Simulation summary

r2SCAN meta-GGA run on La2Ag3Au2 (C2/m) finished: bare plasma frequency ω_pl = 3.48 eV, root mean square (RMS) electron velocity on the Fermi surface = 4.34 ×10⁵ m/s, bulk resistivity × electron mean free path = 19.7 ×10⁻¹⁶ Ω m², smallest principal plasma frequency = 2.66 eV, maximum plasma frequency = 3.89 eV, ρ × λ (best axis) = 16.7 ×10⁻¹⁶ Ω m²